Calculated properties

Compound; Symmetry; Case; Theory; Result
ferroelectric NbLiO3; -; electron transport; r2SCAN with spin–orbit coupling; "Seebeck coefficient (1e+18 cm⁻³ doping, 300 K) -733 uV/K; Seebeck coefficient (1e+19 cm⁻³ doping, 300 K) -535 uV/K; Seebeck coefficient (1e+20 cm⁻³ doping, 300 K) -340 uV/K; Seebeck coefficient (1e+21 cm⁻³ doping, 300 K) -167 uV/K"
TiHf2O5; #29; -; r2SCAN+U; density 8.54 g/cm³